Computed values

We ran r²SCAN+rVV10 on K2Al2As2O7 (R-3m) and found that its total magnetic moment per formula unit is 0.00 μB. We ran r²SCANh on ZnGeO3 ilmenite and found that its total magnetic moment per formula unit is 0.00 μB. We ran DFT-HSE06 on KNbO3 (R-3) and found that its total magnetic moment per formula unit is 0.00 μB. When Na3AuO2 (Ibam) is calculated with DFT-r2SCAN, the total magnetic moment per formula unit is 0.00 μB. We ran DFT-r2SCAN on Nb4InC3 (P63/mmc) and found that its total magnetic moment per formula unit is 0.00 μB. When PtRuP8F24 (Cmm2) is calculated with HSE06+D3 (remark: the magnetic order is undecided), the total magnetic moment per formula unit is 2.00 μB. We ran HSEsol on Fe6Co (R-3m) and found that its total magnetic moment per formula unit is 18.37 μB. We ran r²SCAN+rVV10 on AcBiSe (I4/mmm) and found that its total magnetic moment per formula unit is 0.00 μB. When CrZrN2 (P4/mmm) is calculated with PW91 (remark: another spin order may be lower), the total magnetic moment per formula unit is 2.81 μB. We ran r²SCAN+D4 on PaNTe (P4/nmm) and found that its total magnetic moment per formula unit is 0.00 μB. When ZnMnF5 (C2/c) is calculated with r²SCAN+U+rVV10, the total magnetic moment per formula unit is 0.00 μB. When LaCoO2S (Pmm2) is calculated with LDA+U (remark: another spin order may be lower), the total magnetic moment per formula unit is 2.08 μB. We ran DFT-r2SCAN on BaTa3Zn5 (P-3m1) (remark: the magnetic order is undecided) and found that its total magnetic moment per formula unit is 0.12 μB. When BaCo2F6 (P-31m) is calculated with DFT-HSE06, the total magnetic moment per formula unit is 6.00 μB. When Ti3Nb3Sb2 (Pmm2) is calculated with DFT-r2SCAN, the total magnetic moment per formula unit is 0.00 μB. When FePtPd3Cu3 (Pmm2) is calculated with DFT-r2SCAN (remark: another spin order may be lower), the total magnetic moment per formula unit is 4.24 μB. When Cs2SrMn2F8 (R-3m) is calculated with PBE+U (remark: another spin order may be lower), the total magnetic moment per formula unit is 10.00 μB. We ran DFT-r2SCAN on Ce2Sc3Si4 (Pnma) and found that its total magnetic moment per formula unit is 3.21 μB. When Ni5RuAl3Te (P4/nmm) is calculated with DFT-HSE06, the total magnetic moment per formula unit is 0.70 μB. We ran DFT-r2SCAN on NiPd2Fe (P4/mmm) and found that its total magnetic moment per formula unit is 4.83 μB. When Na3SI (Pnma) is calculated with r²SCAN+rVV10, the total magnetic moment per formula unit is 0.00 μB. When Ge2SiO6 (C2) is calculated with DFT-r2SCAN, the total magnetic moment per formula unit is 0.00 μB. We ran DFT-HSE06 on NiCoPt2O6 (Cmmm) and found that its total magnetic moment per formula unit is 0.00 μB. When LaRhH3 (P21/m) is calculated with DFT-r2SCAN, the total magnetic moment per formula unit is 0.00 μB. We ran HISS on Sc6IrO12 (R-3) (remark: other calculations of this phase find no net moment) and found that its total magnetic moment per formula unit is 3.00 μB. We ran r²SCAN+rVV10 on K3NbO2(O2)2 (Imm2) and found that its total magnetic moment per formula unit is 0.00 μB. We ran DFT-PBE on NbMoCo6 (P-6m2) and found that its total magnetic moment per formula unit is 2.23 μB. We ran DFT-PBE on Mg2MnTiO6 (R3) and found that its total magnetic moment per formula unit is 3.0 μB. We ran B3LYP on LiSrN (P42/mmc) and found that its total magnetic moment per formula unit is 0.00 μB. We ran r²SCAN+U on Sr3CuSb2O9 (C2/m) and found that its total magnetic moment per formula unit is 0.00 μB. When VF3 (Pnma) is calculated with r²SCAN+rVV10, the total magnetic moment per formula unit is 2.0 μB. When Ba2CaF6 (P-62m) is calculated with DFT-r2SCAN, the total magnetic moment per formula unit is 0.00 μB.